Calculated properties

| crystal | space group | system | theory | result |
|---|---|---|---|---|
| NbVNi₄ | C2/m | - | r2SCAN meta-GGA | EFG Vzz (Nb) 5.92 ×10²¹ V/m²; quadrupole asymmetry parameter for niobium 0.42; Nb quadrupolar coupling constant CQ (absolute value) 45.8 MHz; Nb NQR frequency ν_NQR (highest line) 7.52 MHz; EFG Vzz (V) -1.25 ×10²¹ V/m²; quadrupole asymmetry parameter for vanadium 0.52 |
| Cu₃TcBr₂F₆ | C2/m | - | HSE06 hybrid DFT | computed band-gap energy 0.00 eV |
| La-terminated X1 oxyorthosilicate-type La₂SiO₅(010) covered by Cu(111) | - | - | r²SCAN+rVV10 | metal–substrate distance 1.91 angstrom |
| LaRuSn | - | slab cut parallel to the (001) plane, about 10 Å thick (on the ordered crystal's own axes), with Ce for the outermost La | r2SCAN meta-GGA | computed band-gap energy 0.00 eV |